Calculated properties

Within DFT-r2SCAN, the Pd-Ag-Hg compound Pd2AgHg [I4/mmm, tetragonal] is found to have a unit-cell volume of 134.0 Å³ and a number of atoms in the cell of 8.

Within DFT-PBEsol, Zn4SnSiO8 [I-4, tetragonal] is found to have a unit-cell volume of 344.7 Å³ and a number of formula units Z of 2.